DFT results

[r²SCAN] SrBi₂O₃(TeO₃) (space group #146): phonon entropy at 50 K = 41 J/(mol K), phonon entropy at 100 K = 105 J/(mol K), phonon entropy at 200 K = 212 J/(mol K), phonon entropy at 298 K = 292 J/(mol K), phonon entropy at 600 K = 451 J/(mol K), phonon entropy at 1000 K = 574 J/(mol K)
[r2SCAN+rVV10] amorphous Si₁₄Hf₁₀.₇Ge₈.₇O₆₆.₇ (remark: a learned potential made the glass; the cells have voids): phonon entropy at room temperature = 2.14 k_B per atom, zero-point energy = 85.8 meV per atom